[r2SCAN meta-GGA] Er5Si3 (P63/mcm): total e–ph coupling constant = 0.30, partial λ of the lowest three phonon branches relative to λ_tot = 25 %, superconducting transition temperature neglecting 4f magnetic moments = 0.00 K, anisotropic superconducting T_c neglecting 4f magnetic moments = 0.00 K, Sommerfeld constant γ including the electron-phonon factor (1 + λ) = 11 mJ/(K² mol of formula units), D(E_F) including both spins = 0.47 per eV per atom
[PBEsol+SOC] Y2Ni2Sn (Immm): total e–ph coupling constant = 0.38, partial λ of the lowest three phonon branches relative to λ_tot = 39 %, superconducting transition temperature = 0.15 K, anisotropic superconducting transition temperature = 0.23 K, McMillan T_c = 0.18 K, Tc (Allen-Dynes) = 0.18 K
[PBEsol+SOC] ThP (Fm-3m): total e–ph coupling constant = 0.32, partial λ of the lowest three phonon branches relative to λ_tot = 68 %, superconducting transition temperature = 0.00 K, anisotropic superconducting transition temperature = 0.00 K, Sommerfeld constant γ including the electron-phonon factor (1 + λ) = 4.3 mJ/(K² mol of formula units), D(E_F) including both spins = 0.69 per eV per atom
[PBEsol+SOC] MoPt2 (Immm): total e–ph coupling constant = 0.44, partial λ of the lowest three phonon branches relative to λ_tot = 42 %, superconducting transition temperature = 0.59 K, anisotropic superconducting transition temperature = 1.8 K, McMillan T_c = 0.66 K, Tc (Allen-Dynes) = 0.67 K
[r2SCAN meta-GGA] Mg2PdIn (P4/mmm): total e–ph coupling constant = 0.26, partial λ of the lowest three phonon branches relative to λ_tot = 48 %, superconducting transition temperature = 0.00 K, anisotropic superconducting transition temperature = 0.00 K, Sommerfeld constant γ including the electron-phonon factor (1 + λ) = 2.9 mJ/(K² mol of formula units), D(E_F) including both spins = 0.25 per eV per atom
[PBEsol+SOC] PtTe2 (P-3m1): total e–ph coupling constant = 0.35, partial λ of the lowest three phonon branches relative to λ_tot = 47 %, superconducting transition temperature = 0.00 K, anisotropic superconducting transition temperature = 0.00 K, Sommerfeld constant γ including the electron-phonon factor (1 + λ) = 4.4 mJ/(K² mol of formula units), D(E_F) including both spins = 0.46 per eV per atom
[r2SCAN meta-GGA] RhBe (Pm-3m): total e–ph coupling constant = 0.36, partial λ of the lowest three phonon branches relative to λ_tot = 82 %, superconducting transition temperature = 0.17 K, anisotropic superconducting transition temperature = 0.61 K, McMillan T_c = 0.19 K, Tc (Allen-Dynes) = 0.20 K
[r2SCAN meta-GGA] B11 TiAu (P4/nmm): total e–ph coupling constant = 0.24, partial λ of the lowest three phonon branches relative to λ_tot = 36 %, superconducting transition temperature = 0.00 K, anisotropic superconducting transition temperature = 0.00 K, Sommerfeld constant γ including the electron-phonon factor (1 + λ) = 2.9 mJ/(K² mol of formula units), D(E_F) including both spins = 0.50 per eV per atom
[r2SCAN meta-GGA] YRh2Si (P63/mmc): total e–ph coupling constant = 0.30, partial λ of the lowest three phonon branches relative to λ_tot = 15 %, superconducting transition temperature = 0.00 K, anisotropic superconducting transition temperature = 0.00 K, Sommerfeld constant γ including the electron-phonon factor (1 + λ) = 3.3 mJ/(K² mol of formula units), D(E_F) including both spins = 0.27 per eV per atom
[r2SCAN meta-GGA] ScRhSi2 (Pnma): total e–ph coupling constant = 0.22, partial λ of the lowest three phonon branches relative to λ_tot = 10 %, superconducting transition temperature = 0.00 K, anisotropic superconducting transition temperature = 0.00 K, Sommerfeld constant γ including the electron-phonon factor (1 + λ) = 1.9 mJ/(K² mol of formula units), D(E_F) including both spins = 0.16 per eV per atom
[DFT (PBEsol)] NiAs-type CrTe (P63/mmc): λ_ep (minority spin) = 0.36, minority-spin transport electron-phonon coupling constant = 0.36
[r2SCAN meta-GGA] LaMg7Zn5 (Imm2): total e–ph coupling constant = 0.25, partial λ of the lowest three phonon branches relative to λ_tot = 18 %, superconducting transition temperature = 0.00 K, anisotropic superconducting transition temperature = 0.00 K, Sommerfeld constant γ including the electron-phonon factor (1 + λ) = 10 mJ/(K² mol of formula units), D(E_F) including both spins = 0.27 per eV per atom
[r2SCAN meta-GGA] Zr8C5N3 (R-3m): total e–ph coupling constant = 0.42, partial λ of the lowest three phonon branches relative to λ_tot = 7 %, superconducting transition temperature = 0.97 K, anisotropic superconducting transition temperature = 0.95 K, McMillan T_c = 1.2 K, Tc (Allen-Dynes) = 1.2 K
[r2SCAN meta-GGA] Y4Mg3In (R-3m): total e–ph coupling constant = 0.29, partial λ of the lowest three phonon branches relative to λ_tot = 21 %, superconducting transition temperature = 0.00 K, anisotropic superconducting transition temperature = 0.00 K, Sommerfeld constant γ including the electron-phonon factor (1 + λ) = 22 mJ/(K² mol of formula units), D(E_F) including both spins = 0.89 per eV per atom
[r2SCAN meta-GGA] CaYPt2 (P4/mmm): total e–ph coupling constant = 0.21, partial λ of the lowest three phonon branches relative to λ_tot = 43 %, superconducting transition temperature = 0.00 K, anisotropic superconducting transition temperature = 0.00 K, Sommerfeld constant γ including the electron-phonon factor (1 + λ) = 4.6 mJ/(K² mol of formula units), D(E_F) including both spins = 0.40 per eV per atom
[r2SCAN meta-GGA] half-Heusler MgCuSn: total e–ph coupling constant = 0.28, partial λ of the lowest three phonon branches relative to λ_tot = 43 %, superconducting transition temperature = 0.00 K, anisotropic superconducting transition temperature = 0.00 K, Sommerfeld constant γ including the electron-phonon factor (1 + λ) = 3.0 mJ/(K² mol of formula units), D(E_F) including both spins = 0.33 per eV per atom
[r2SCAN meta-GGA] Zr4C2SbSe (P-6m2): total e–ph coupling constant = 0.57, partial λ of the lowest three phonon branches relative to λ_tot = 46 %, superconducting transition temperature = 2.0 K, anisotropic superconducting transition temperature = 2.7 K, McMillan T_c = 2.4 K, Tc (Allen-Dynes) = 2.5 K
[r2SCAN meta-GGA] MgZn2-type ThTc2: total e–ph coupling constant = 0.73, partial λ of the lowest three phonon branches relative to λ_tot = 31 %, superconducting transition temperature = 2.6 K, anisotropic superconducting transition temperature = 2.6 K, McMillan T_c = 3.0 K, Tc (Allen-Dynes) = 3.1 K [lab value: superconducting temperature 5.3 K (C-14)]
[PBEsol+SOC] CaPt3P (P4/nmm): total e–ph coupling constant = 0.82, partial λ of the lowest three phonon branches relative to λ_tot = 23 %, superconducting transition temperature = 4.4 K, anisotropic superconducting transition temperature = 5.1 K, McMillan T_c = 4.7 K, Tc (Allen-Dynes) = 4.9 K [lab value: superconducting temperature 6.6 K (antiperovskite-based tetragonal)]
[r2SCAN meta-GGA] ZrSn2 (Fddd): total e–ph coupling constant = 0.29, partial λ of the lowest three phonon branches relative to λ_tot = 22 %, superconducting transition temperature = 0.00 K, anisotropic superconducting transition temperature = 0.00 K, Sommerfeld constant γ including the electron-phonon factor (1 + λ) = 2.9 mJ/(K² mol of formula units), D(E_F) including both spins = 0.32 per eV per atom
[DFT (PBEsol)] C14 HfFe2 (P63/mmc): λ_ep (minority spin) = 0.54, minority-spin transport electron-phonon coupling constant = 0.54
[r2SCAN meta-GGA] skutterudite NiSb3: total e–ph coupling constant = 0.42, partial λ of the lowest three phonon branches relative to λ_tot = 12 %, superconducting transition temperature = 0.34 K, anisotropic superconducting transition temperature = 0.42 K, McMillan T_c = 0.40 K, Tc (Allen-Dynes) = 0.40 K